Calculated properties

MoIr₅Pt₂ (space group R3̄m)
functional: r2SCAN meta-GGA
unit cell volume (hexagonal axes, 96 atoms): 1400 Å³
volume per atom: 14.58 Å³

SrIrNiBiSb (space group P4/nmm)
functional: PET-OMat-S (machine-learned potential)
unit cell volume: 224.1 Å³
number of formula units Z: 2

δ-Ni₂Si
functional: DFT (PBE)
unit cell volume: 132.6 Å³
number of atoms in the cell: 12
volume per atom: 11.05 Å³

Al8PAs4Sb3 (space group R3m)
functional: r2SCAN meta-GGA
unit cell volume (hexagonal axes): 1197 Å³
number of atoms in the cell: 48

CaMg₃C₈ (space group Immm)
functional: DFT (PBEsol)
unit cell volume (24 atoms): 328.7 Å³

CaTi2Ge2O9 (space group R-3c)
functional: DFT (PBEsol)
unit cell volume (hexagonal axes): 940.0 Å³
number of formula units Z: 6
volume per atom: 11.19 Å³

Li₂BC₅ (space group Cmcm)
functional: DFT (PBE)
unit cell volume (Z = 4): 250.6 Å³

AlGaGe₂S₆ (space group P312)
functional: PET-MAD-S 1.6+D3(BJ) (machine-learned potential)
unit cell volume (10 atoms): 200.9 Å³

TiCl₂ (space group Fmm2)
functional: rVV10
unit cell volume (12 atoms): 236.8 Å³

Pt2Si (space group I4/mmm)
functional: DFT (PBEsol)
unit cell volume: 91.74 Å³
number of formula units Z: 2

TlBi (space group P4/mmm)
functional: vdW-DF
unit cell volume (Z = 1): 71.80 Å³

Co2AgCu (space group P4mm)
functional: DFT-LDA
unit cell volume: 47.28 Å³
number of atoms in the cell: 4

Ba₂PtNi₃ (space group R3̄m)
functional: r2SCAN meta-GGA
unit cell volume (hexagonal axes, Z = 3): 337.2 Å³
volume per atom: 18.73 Å³

La₂Sc₂Si₂N (space group I4/mmm)
functional: rSCAN
unit cell volume: 306.2 Å³
number of formula units Z: 2

PdAuSn₆ (space group R3̄)
functional: HSE06 hybrid DFT
unit cell volume (hexagonal axes): 593.2 Å³
number of atoms in the cell: 24

CuAl4 (space group R-3m)
functional: DFT-LDA
unit cell volume (hexagonal axes): 218.1 Å³
number of atoms in the cell: 15

HfNiGe (space group Pnma)
functional: r2SCAN meta-GGA
unit cell volume: 181.6 Å³
number of atoms in the cell: 12

alpha-Sn
functional: GFN1-xTB (tight binding)
unit cell volume: 275.4 Å³
number of atoms in the cell: 8
volume per atom: 34.42 Å³

CaIrO₄ (space group C2/c)
functional: DFT (PBEsol)
unit cell volume: 332.4 Å³
number of atoms in the cell: 24

Cs₅F₄Cl (space group C2/m)
functional: DFT (PBEsol)
unit cell volume (Z = 2): 582.2 Å³
volume per atom: 29.11 Å³

RePt₈ (space group I4/mmm)
functional: r²SCAN+rVV10
unit cell volume: 270.5 Å³
number of atoms in the cell: 18

YAlInN₃ (space group P3m1)
functional: r2SCAN meta-GGA
unit cell volume (Z = 1): 71.11 Å³

tetrataenite (NiFe)
functional: revPBE
unit cell volume (Z = 1): 23.14 Å³

ordered Zn₀.₅Cd₀.₅O (space group P6̄m2)
functional: r2SCAN meta-GGA
unit cell volume (4 atoms): 54.10 Å³

ZrIrBe (space group Pnma)
functional: r2SCAN meta-GGA
unit cell volume (Z = 4): 177.8 Å³
volume per atom: 14.82 Å³

KBiCl4 (space group C2/c)
functional: r²SCAN+rVV10
unit cell volume (Z = 4): 798.2 Å³
volume per atom: 33.26 Å³

Pd₆CuAu₂Zn₃ (space group Cmmm)
functional: PET-OMat-S (machine-learned potential)
unit cell volume: 362.2 Å³
number of formula units Z: 2
volume per atom: 15.09 Å³

Sc₂TiN₃ (space group C2/m)
functional: r2SCAN meta-GGA
unit cell volume (Z = 4): 254.9 Å³

Ti₆Ta₃Pb₄C₆Sb₂ (space group C2/m)
functional: r2SCAN meta-GGA
unit cell volume (42 atoms): 726.6 Å³
volume per atom: 17.30 Å³

Ti₃Mo₃Si₅ (space group Cm)
functional: PET-OMAD-S (machine-learned potential)
unit cell volume: 326.7 Å³
number of formula units Z: 2

Sb₂(AsO₄)(PO₄) (space group Pm)
functional: r2SCAN meta-GGA
unit cell volume: 175.8 Å³
number of formula units Z: 1
volume per atom: 14.65 Å³

SrIrCuZn (space group R3m)
functional: HSEsol
unit cell volume (hexagonal axes): 249.1 Å³
number of formula units Z: 3